1. Cu₂CoSnSe₄ (space group I4̄2m): sX-LDA magnetic moment 0.00 μB/formula unit
2. Ba₂CrNbSO₅ (space group I4mm): LAK (remark: not the ground state) net magnetic moment 3.00 μB per formula unit
3. K₂MgGeTe₄ (space group I4̄2m): vdW-DF-cx magnetic moment per formula unit 0.00 μB
4. NaPd₃Hg₅ (space group Aem2): DFT-r2SCAN total magnetic moment per formula unit 0.00 μB
5. Y₃GaTe₂ (space group Immm): r²SCAN+rVV10 magnetic moment 0.00 μB/formula unit
6. La3CrAl3Ge2 (space group P-62m): DFT-HSE06 (remark: other calculations of this phase find no net moment) magnetic moment 3.09 μB per formula unit
7. MgCr₂O₄ (space group Fd3̄m): r²SCAN+U net magnetic moment 0.00 μB/formula unit
8. Mg₈Hg₈Zn₁₅SnSe₃₂ (space group P4̄): HSEsol net magnetic moment 0.00 μB per formula unit
9. thortveitite-type Mg2As2O7 (space group C2/m): r²SCAN+U magnetic moment 0.00 μB per formula unit
10. MnCo₇ (space group I4/mmm): OFR2 total spin moment 15.46 μB per formula unit
11. Fe3Co4Pt (space group P4/mmm): DFT-r2SCAN total spin moment per formula unit 16.42 μB
12. SmRh₂ (space group Fd3̄m): r²SCAN+D3 (remark: 4f moments left out) magnetic moment 0.00 μB/formula unit
13. AgLaPdO₄ (space group C2/c): DFT-PBE magnetic moment 0.00 μB per formula unit
14. Cr₃Fe₂Al₆ (space group Immm): DFT-PBEsol (remark: another spin order may be lower) net moment 10.16 μB/formula unit
15. Mn₄Nb₂O₉ (space group P3̄c1): PBE+D3 (remark: D3 may have made this false; in its own antiferromagnetic order) magnetic moment 0.00 μB per formula unit
16. Nd2MgO4 (space group Pnma): DFT-r2SCAN (remark: 4f moments left out) magnetic moment 0.00 μB/formula unit